When Hf1 Ni2 Si2 in I4/mmm, no. 139 is calculated with r²SCAN (remark: without LO-TO splitting), the highest-frequency Γ mode without LO–TO splitting is 514 cm-1.
We ran PET-MAD-S 1.6 (machine-learned potential) on AlWN3 in P21/m (remark: without LO-TO splitting) and found that its highest-frequency Γ mode without LO–TO splitting is 992 cm-1.
We ran HISS on Cs1 O3 Rb1 Sn2 in R-3m, no. 166 (-2.4% (10-10) biaxial strain) (remark: without LO-TO splitting) and found that its highest-frequency Γ mode without LO–TO splitting is 743 cm-1.
We ran PET-OMAD-S (machine-learned potential) on B2 Ga2 N3 P1 in R3m, no. 160 (remark: without LO-TO splitting) and found that its highest-frequency Γ mode without LO–TO splitting is 1102 cm-1.
When ScCo2TaO6 in R3 is calculated with PET-OMat-S (machine-learned potential) (remark: without LO-TO splitting), the highest-frequency Γ mode without LO–TO splitting is 745 cm-1.
When F6 Hg1 Pb2 in Immm, no. 71 is calculated with PET-MAD-S 1.6 (machine-learned potential) (remark: without LO-TO splitting), the highest-frequency Γ mode without LO–TO splitting is 331 cm-1.
We ran r2SCAN+U on Fe1 O6 Sb1 Zr1 in P312, no. 149 (remark: without LO-TO splitting) and found that its highest-frequency Γ mode without LO–TO splitting is 738 cm-1.
When Co2 Cu1 in I4/mcm, no. 140 is calculated with MACE-MPA-0 (machine-learned potential) (remark: without LO-TO splitting), the highest-frequency Γ mode without LO–TO splitting is 370 cm-1.
When Cl1 Te1 Tl3 in C2/m, no. 12 is calculated with rVV10 (remark: without LO-TO splitting), the highest-frequency Γ mode without LO–TO splitting is 128 cm-1.
When Al3 B1 N2 P2 in P3m1, no. 156 is calculated with HISS (remark: without LO-TO splitting), the highest-frequency Γ mode without LO–TO splitting is 1294 cm-1.
When In4 N1 P2 Sb1 in P3m1, no. 156 is calculated with HSE (remark: without LO-TO splitting), the highest-frequency Γ mode without LO–TO splitting is 531 cm-1.
We ran r²SCAN on As1 Bi2 Sc4 Te1 in Cmmm, no. 65 (remark: without LO-TO splitting) and found that its highest-frequency Γ mode without LO–TO splitting is 253 cm-1.
We ran PET-OMAD-S (machine-learned potential) on As2 Be2 Ge1 Sb2 Sn1 in C2, no. 5 (remark: without LO-TO splitting) and found that its highest-frequency Γ mode without LO–TO splitting is 517 cm-1.
We ran HSE on Al7 As2 Sb5 in R3m, no. 160 (+2% strain along the [11-20] axis, no transverse cell relaxation) (remark: without LO-TO splitting) and found that its highest-frequency Γ mode without LO–TO splitting is 364 cm-1.
When Ag1 Al2 As1 Se2 in I-4m2, no. 119 is calculated with PET-OMat-S (machine-learned potential) (remark: without LO-TO splitting), the highest-frequency Γ mode without LO–TO splitting is 381 cm-1.
When Cr1 Ir1 Ru5 Ti1 in Amm2, no. 38 (at 12 GPa) is calculated with GGA-PBEsol (remark: without LO-TO splitting), the highest-frequency Γ mode without LO–TO splitting is 271 cm-1.
We ran r²SCAN on ordered Ga0.5Al0.5P in P-4m2, no. 115 (remark: without LO-TO splitting) and found that its highest-frequency Γ mode without LO–TO splitting is 438 cm-1.
When Fe7 Ti2 in Fmmm, no. 69 is calculated with MACE-MPA-0 (machine-learned potential) (remark: without LO-TO splitting), the highest-frequency Γ mode without LO–TO splitting is 340 cm-1.